At the r2SCAN+rVV10 level, Be₄OF₆ (space group P6mm) shows a M_tot of 0.00 μB per formula unit.
At the PBEsol level, YSGG (space group Ia3̄d) shows a M_tot of 0.00 μB per formula unit.
At the r2SCAN level, HgZn3Se4 (space group I-42m) shows a M_tot of 0.00 μB per formula unit.
At the r2SCAN level, β-Al₁₂Mg₁₇ shows a M_tot of 0.00 μB per formula unit.